DFT results

crystal	symmetry	method	result
Ge2Li2O5	Ccc2, No. 37	HSE06	calculated minimum vertical gap between the valence and conduction bands 5.50 eV
CrF6Li3	C2/c, No. 15	HSE06	calculated minimum vertical gap between the valence and conduction bands 5.85 eV
B2Li2O6Sn	P-3, No. 147	r2SCAN+rVV10	calculated minimum vertical gap between the valence and conduction bands 4.93 eV; calculated energy gap including spin-orbit interaction 4.55 eV
Ba2MoO6Sr	Fm-3m, No. 225	HSE06	calculated minimum vertical gap between the valence and conduction bands 3.51 eV; calculated energy gap including spin-orbit interaction 3.46 eV
Cs2Np2Se6V	C2/m, No. 12	HSE06	calculated minimum vertical gap between the valence and conduction bands 1.45 eV
AgAl2LiTe4	Pc, No. 7	HSE06	calculated minimum vertical gap between the valence and conduction bands 2.75 eV; calculated energy gap including spin-orbit interaction 2.51 eV
BiMgTaO5	P21/c	r²SCAN	calculated minimum vertical gap between the valence and conduction bands 4.17 eV; calculated energy gap including spin-orbit interaction 3.84 eV
LaAuS2	Pc	r2SCAN+rVV10	calculated minimum vertical gap between the valence and conduction bands 2.16 eV; calculated energy gap including spin-orbit interaction 1.83 eV
Pa2H2Te3	Immm	HSE06	calculated minimum vertical gap between the valence and conduction bands 0.50 eV
AgCdCl4Cs	P2_1/m, No. 11	HSE06	calculated minimum vertical gap between the valence and conduction bands 3.87 eV; calculated energy gap including spin-orbit interaction 3.82 eV
CoH2O2	C2/m, No. 12	GW (G0W0@r2SCAN)	calculated minimum vertical gap between the valence and conduction bands 3.89 eV; calculated energy gap including spin-orbit interaction 3.89 eV; quasiparticle residue at the top of the valence band 0.68; Z_CBM 0.83
ordered Mg0.5Cd0.5BeS2	C222_1, No. 20	HSE06	calculated minimum vertical gap between the valence and conduction bands 4.01 eV